DFT results

Q: What does r2SCAN give for cubic ScHfNi₄ (space group F4̄3m, No. 216)?
A: The distance to the convex hull is 24 meV atom⁻¹, the E_coh is 5.30 eV/atom, the density of states at the Fermi level is 0.68 per eV per atom, the band-structure Sommerfeld coefficient γ_band is 9.54 mJ/(mol K²), the density ρ is 9.46 g/cc and the DFT+SOC formation energy is -0.472 eV/atom.

Q: What does r2SCAN give for tetragonal Ca₂Cu₄GaGe₃ (space group P4̄m2, No. 115)?
A: The distance to the convex hull is 18 meV atom⁻¹, the E_coh is 3.81 eV/atom, the density of states at the Fermi level is 0.37 per eV per atom, the band-structure Sommerfeld coefficient γ_band is 8.7 mJ/(mol K²) and the density ρ is 6.02 g/cc.

Task: estimate the r²SCAN+rVV10 result for CaLa2Bi2 (space group P4/mbm).
Answer: distance to the convex hull 5 meV atom⁻¹, E_coh 4.24 eV/atom, density of states at the Fermi level 0.29 per eV per atom, band-structure Sommerfeld coefficient γ_band 3.40 mJ/(mol K²), density ρ 7.24 g/cc and DFT+SOC formation energy -1.066 eV/atom

Task: estimate the r2SCAN result for Ba4Ag2In (space group R-3m).
Answer: distance to the convex hull 52 meV atom⁻¹, E_coh 2.61 eV/atom, density of states at the Fermi level 0.64 per eV per atom, band-structure Sommerfeld coefficient γ_band 10.64 mJ/(mol K²) and density ρ 5.15 g/cc

Q: What does r2SCAN give for MgFe2Pd8 (space group C2/m)?
A: The distance to the convex hull is 10 meV atom⁻¹, the E_coh is 4.25 eV/atom, the density of states at the Fermi level is 0.53 per eV per atom, the band-structure Sommerfeld coefficient γ_band is 13.8 mJ/(mol K²) and the density ρ is 10.15 g/cc.

Q: What does r2SCAN give for rhombohedral BaCaAg₄In₂ (space group R3̄m, No. 166)?
A: The distance to the convex hull is 77 meV atom⁻¹, the E_coh is 2.84 eV/atom, the density of states at the Fermi level is 0.58 per eV per atom, the band-structure Sommerfeld coefficient γ_band is 10.88 mJ/(mol K²) and the density ρ is 6.68 g/cc.

Task: estimate the r²SCAN+rVV10 result for monoclinic Rb₃SeS₄ (space group C2/m, No. 12).
Answer: distance to the convex hull 107 meV atom⁻¹, E_coh 3.00 eV/atom, density of states at the Fermi level 0.33 per eV per atom, band-structure Sommerfeld coefficient γ_band 6.24 mJ/(mol K²) and density ρ 2.99 g/cc

Task: estimate the r2SCAN result for cubic NiAuSn (space group F4̄3m, No. 216).
Answer: distance to the convex hull 66 meV atom⁻¹, E_coh 3.87 eV/atom, density of states at the Fermi level 0.50 per eV per atom, band-structure Sommerfeld coefficient γ_band 3.54 mJ/(mol K²), density ρ 11.47 g/cc and DFT+SOC formation energy -0.095 eV/atom

Task: estimate the r2SCAN result for tetragonal MnFeAl₂ (space group P4/mmm, No. 123).
Answer: distance to the convex hull 0.0 meV atom⁻¹, E_coh 4.07 eV/atom, density of states at the Fermi level 0.46 per eV per atom, band-structure Sommerfeld coefficient γ_band 4.32 mJ/(mol K²) and density ρ 5.12 g/cc

Q: What does r²SCAN+rVV10 give for Mn2TaSe6 (space group C2/m)?
A: The distance to the convex hull is 25 meV atom⁻¹, the E_coh is 4.25 eV/atom, the density of states at the Fermi level is 0.35 per eV per atom, the band-structure Sommerfeld coefficient γ_band is 7.47 mJ/(mol K²), the density ρ is 6.44 g/cc and the DFT+SOC formation energy is -0.748 eV/atom.

Task: estimate the r2SCAN result for hexagonal Sc₃Au₂Hg₃ (space group P6̄2m, No. 189).
Answer: distance to the convex hull 0.0 meV atom⁻¹, E_coh 3.13 eV/atom, density of states at the Fermi level 0.70 per eV per atom, band-structure Sommerfeld coefficient γ_band 13.28 mJ/(mol K²), density ρ 11.38 g/cc and DFT+SOC formation energy -0.656 eV/atom

Q: What does r2SCAN give for Y2MnRh4P3 (space group P-4m2)?
A: The distance to the convex hull is 44 meV atom⁻¹, the E_coh is 5.46 eV/atom, the density of states at the Fermi level is 0.47 per eV per atom, the band-structure Sommerfeld coefficient γ_band is 11.2 mJ/(mol K²) and the density ρ is 7.63 g/cc.

Q: What does r2SCAN give for TlNiPu2S4 (space group Cmcm)?
A: The distance to the convex hull is 23 meV atom⁻¹, the E_coh is 4.62 eV/atom, the density of states at the Fermi level is 0.34 per eV per atom, the band-structure Sommerfeld coefficient γ_band is 6.40 mJ/(mol K²), the density ρ is 7.74 g/cc and the DFT+SOC formation energy is -1.455 eV/atom.

Task: estimate the r²SCAN+U+rVV10 result for triclinic Sr₃LaBi₄Cu₂O₁₂ (space group P1, No. 1).
Answer: distance to the convex hull 64 meV atom⁻¹, density of states at the Fermi level 0.10 per eV per atom, band-structure Sommerfeld coefficient γ_band 5.1 mJ/(mol K²), density ρ 7.49 g/cc and DFT+SOC formation energy -1.949 eV/atom

Q: What does r2SCAN give for monoclinic Fe₃Sn₄ (space group C2/m, No. 12)?
A: The distance to the convex hull is 117 meV atom⁻¹, the E_coh is 3.75 eV/atom, the density of states at the Fermi level is 0.48 per eV per atom, the band-structure Sommerfeld coefficient γ_band is 7.98 mJ/(mol K²), the density ρ is 8.00 g/cc and the DFT+SOC formation energy is 0.118 eV/atom.

Q: What does r2SCAN give for tetragonal HfNi₈ (space group I4/mmm, No. 139)?
A: The distance to the convex hull is 69 meV atom⁻¹, the E_coh is 5.00 eV/atom, the density of states at the Fermi level is 0.93 per eV per atom, the band-structure Sommerfeld coefficient γ_band is 19.71 mJ/(mol K²), the density ρ is 10.42 g/cc and the DFT+SOC formation energy is -0.157 eV/atom.